First-principles data

We ran DFT (r2SCAN) on Ge-doped Al at 850 K and found that its intergranular segregation free energy is -0.375 eV, its lowest site segregation energy ΔE<sub>seg</sub> is -0.427 eV and its volume change per solute atom is 1.991 Å^3.